Simulation summary

r2SCAN+D3(BJ)-ATM predicts that Ti3WO8 (Immm) (remark: another spin order may be lower) has a net magnetisation of 1.95 μB per formula unit.
DFT (r2SCAN) predicts that SrOs<sub>2</sub>O<sub>6</sub> (Amm2) has a net magnetisation of 0.00 μB per formula unit.
DFT (r2SCAN) gives MgAl2SnO6 (R3) a net magnetic moment of 0.00 μB/formula unit.
DFT (r2SCAN) gives Ag2AuI3 (C2) a total spin moment per formula unit of 0.00 μB.
DFT (r2SCAN) gives BPO<sub>4</sub> (P2/c) a total magnetic moment per formula unit of 0.00 μB.
DFT (r2SCAN) gives Cu<sub>7</sub>O<sub>4</sub>(AsO<sub>4</sub>)F<sub>4</sub> (Fdd2) (remark: the magnetic order is undecided) a total spin moment of 0.00 μB per formula unit.
DFT (r2SCAN) predicts that Mn2FePb (P4/mmm) (remark: another spin order may be lower) has a total magnetic moment of 10.4 μB/formula unit.
r2SCAN+rVV10 predicts that NaAcTc<sub>2</sub>O<sub>6</sub> (Cmcm) has a total spin moment per formula unit of 0.00 μB.
DFT (r2SCAN) gives RbMgIBr<sub>2</sub> (P4/mbm) a magnetic moment of 0.00 μB per formula unit.
DFT (LDA) gives Ca<sub>3</sub>PVO<sub>7</sub> (I4mm) (remark: another spin order may be lower) a magnetic moment of 1.50 μB per formula unit.
DFT (r2SCAN) predicts that LiSr4CuSe2F6 (P-4m2) has a total spin moment of 0.00 μB per formula unit.
DFT (LDA) gives Cs2IrCl4I2 (I4/mmm, No. 139) a total magnetic moment of 0.62 μB per formula unit.